Within r²SCAN, LaAgSn2 (P4/mmm) is found to have a magnetic moment of 0.00 μB/formula unit.
CrNi2Ir (P4/mmm) was studied in r²SCAN, where its magnetic moment equals 1.51 μB/formula unit.
Within r2SCAN+rVV10, Bi4Mg3Te9 (C2/m) is found to have a magnetic moment of 0.00 μB/formula unit.
K2TiBr6 (Fm-3m) was studied in r2SCAN+rVV10, where its magnetic moment equals 0.00 μB/formula unit.
TcAg2Zn (R-3m) was studied in r²SCAN, where its magnetic moment equals 0.00 μB/formula unit.
Within r²SCAN, TlAgS (Pnma) is found to have a magnetic moment of 0.00 μB/formula unit.
Cs2PtVS4 (Fddd) was studied in r2SCAN+rVV10, where its magnetic moment equals 0.00 μB/formula unit.
Within PBEsol+SOC, Nb2Rh2BiSb (P-4m2) is found to have a magnetic moment of 0.00 μB/formula unit.
Within r²SCAN, HfSnN2 (R-3m) is found to have a magnetic moment of 0.00 μB/formula unit.
Within r²SCAN, LiFeSb (F-43m) is found to have a magnetic moment of 0.00 μB/formula unit.
Within PBE+U, WCrO3F2 (P21/m) (remark: another spin order may be lower) is found to have a magnetic moment of 4.00 μB/formula unit.
Within LAK, Ti2Si3C3Sn2 (R3m) (remark: another spin order may be lower) is found to have a magnetic moment of 0.75 μB/formula unit.